Computed values

Task: estimate the DFT-r2SCAN result for rhombohedral Y3ScO6 [R-3].
Answer: mean linear thermal expansion (1000 K) 8.1 ppm/K and mean linear thermal expansion (1300 K) 8.2 ppm/K

Q: What does DFT-r2SCAN give for orthorhombic BaSiO3?
A: The mean linear thermal expansion (100 K) is 8.0 ppm/K, the mean linear thermal expansion (200 K) is 10.7 ppm/K, the mean linear thermal expansion (300 K) is 11.7 ppm/K, the mean linear thermal expansion (400 K) is 12.3 ppm/K, the mean linear thermal expansion (500 K) is 12.6 ppm/K and the mean linear thermal expansion (700 K) is 13.0 ppm/K.